Computed values

crystal, space group, system, method, remark, result
RuCaSrH₆, F-43m, -, r2SCAN+D3(BJ), -, static dielectric constant 10.6
cristobalite-type BAsO₄, -, -, HSE06, -, calculated least direct gap 7.30 eV; calculated band gap with spin-orbit coupling 6.86 eV
RuScSi, P-62m, -, r2SCAN, -, unscreened plasma energy of free electrons 2.48 eV; least unscreened plasma energy over polarisations 1.00 eV; lowest plasmon 19.53 eV; sunlight absorbed by an opaque piece 46 %; daylight through a 10 nm film 24 %; width of hyperbolic range 0.17 eV
ordered Ba₀.₅Ca₀.₅Cu, Amm2, -, r2SCAN, -, "electrons per atom (filled shells, Ba 5p) 6.0; band centre from the Fermi level (filled shells, Ba 5p) -14.14 eV; electrons per atom (filled shells, Cu 3d) 9.9; band centre from the Fermi level (filled shells, Cu 3d) -2.99 eV"
Bi₄AgF₁₃, I-4, -, r2SCAN, -, bulk over shear modulus 1.90; longitudinal sound speed 3.36 km/s; transverse sound speed 1.87 km/s; mean sound speed 2.08 km/s; Debye temperature 258 K; minimum lattice thermal conductivity 0.68 W/(m K)
InAu₂LaO₄, P2₁2₁2₁, -, r2SCAN, -, calculated band gap 2.06 eV
MnV2TeO7, P-1, -, r2SCAN+U, -, magnetic moment 0.64 μB per atom
RbFrI₂, R-3m, -, r2SCAN+rVV10, -, "electrons per atom (filled shells, Rb 4p) 6.0; band centre from the valence band top (filled shells, Rb 4p) -9.36 eV; electrons per atom (filled shells, I 5p) 5.7; band centre from the valence band top (filled shells, I 5p) -0.37 eV"
Ca3Ga4Si2, C2/m, "(001) surface, 16.5 Å film", r2SCAN, -, density of states within about 0.2 eV of the Fermi level 0.252 states/eV per atom
RuMgLaBaO₆, F-43m, "gap: HSE06, wavelength: 390, period: 100, width: 30, height: 150", "Meep, on r2SCAN with the gap of HSE06", -, wire-grid extinction ratio at 390 nm 7.1 dB; wire-grid transmittance at 390 nm 82 %
AsOF, P2₁/c, -, r2SCAN+rVV10, -, energy above hull 0.0 meV/atom; cohesive energy 4.02 eV/atom; density 3.85 g/cm³
C12H12CdI2N2, C2/c, -, r2SCAN+rVV10, -, mean Bader basin volume (N) 12.8 Å³; mean Bader basin volume (H) 6.0 Å³; mean Bader basin volume (Cd) 18.2 Å³; mean Bader basin volume (C) 10.2 Å³; mean Bader basin volume (I) 50.8 Å³
Ga₇Pd₃, Im-3m, -, r2SCAN + spin-orbit coupling, "The undoped crystal's own electrons and holes change the coefficient by 10 μV/K or more up to 10²¹ per cm³ at 300 K, up to 10²¹ at 600 K and up to 10²¹ at 900 K, and the second set's often at heavier doping and lower temperature too. Those values hang on the overlap, and on giving electrons and holes the same relaxation time. HSE06 gives these bands no gap", undoped conductivity over relaxation time (300 K) 550 ×10¹⁸ per Ω m s; undoped conductivity over relaxation time (600 K) 540 ×10¹⁸ per Ω m s; undoped conductivity over relaxation time (900 K) 540 ×10¹⁸ per Ω m s
(2 1 0) Ru₂Ta surface, Pnma, -, r2SCAN, -, surface energy 2.72 J/m²
PdRb₂I₂Br₄, I4/mmm, "neutral Rb vacancy defect, supercell size: 36 atoms", AM05, -, calculated widest gap near the Fermi level 0.469 eV; calculated gap between filled and empty levels 0.000 eV
GaAg₅, C2/m, -, r2SCAN, -, plasma frequency 7.58 eV; rms Fermi velocity 11.9 ×10⁵ m/s; resistivity times mean free path 10.5 ×10⁻¹⁶ Ω m²; lowest plasma frequency 7.43 eV; highest plasma frequency 7.73 eV; resistivity times mean free path along best axis 9.89 ×10⁻¹⁶ Ω m²
Pd₃Li₁₄Rb₂O₁₄, Immm, -, r2SCAN, -, electron density of states mass 8.0 m_e; effective density of conduction states at 300 K 5.6e+20 per cm³; distance to the next conduction band 0.00 eV; hole mass 6.4 m_e; hole density of states mass 8.1 m_e; effective density of valence states at 300 K 5.8e+20 per cm³
Zn₈Fe₄Zr, I4/mmm, -, r2SCAN, -, states at the Fermi level 0.61 per eV per atom
Hf2ZrC3, P-3m1, "(10-10) surface, ending in C (out of HfC) over Hf (out of HfC) and ZrC", r2SCAN, -, outer atoms move out from slab middle (C) -0.30 Å
Ca2YZn4Ge4, Immm, -, r2SCAN, -, states at the Fermi level per eV per atom of its element (Ca 3d) 0.35; states at the Fermi level per eV per atom of its element (Y 4d) 0.92; states at the Fermi level per eV per atom of its element (Zn 3d) 0.013; states at the Fermi level per eV per atom of its element (Ge 4s) 0.015; states at the Fermi level per eV per atom of its element (Ge 4p) 0.23
TlZnRuCl6, P312, -, r2SCAN+rVV10, -, nearest neighbours (Ru–Cl) 2.36 Å; nearest neighbours (Zn–Cl) 2.45 Å; nearest neighbours (Tl–Cl) 3.13 Å
LaNiAlN, P4/nmm, -, r2SCAN, -, wavelength (dip in reflectance) 630 nm; reflectance (dip in reflectance) 31 %
AgTi₃, P4/nmm, -, r2SCAN, -, bulk modulus 112 GPa
BeCdS₂, Pna2₁, "substitutional Li impurity at the Cd site, optimal growth conditions for forming the defect", r2SCAN with HSE06 band edges, further charges may be stable, formation energy with Fermi level at valence band top (charge +1) 1.15 eV; formation energy with Fermi level at valence band top (charge 0) 1.13 eV; formation energy with Fermi level at valence band top (charge -1) 1.58 eV